DFT results

Formula	Symmetry	Functional	Result
TcCd24Hg7Te32	P-43m	r²SCAN+rVV10	conventional cell volume (Z = 1) 2214 Å³
monoclinic tungsten trioxide	P2_1/c	PET-MAD-S 1.6 (machine-learned potential)	unit cell volume 431.4 Å³; number of atoms in the cell 32
Li5Y3	Amm2	PET-OMat-S (machine-learned potential)	unit cell volume 398.2 Å³; number of formula units Z 2
CdHg2Cl4	C2/m	HSE06+D3	cell volume 719.3 Å³; number of formula units Z 4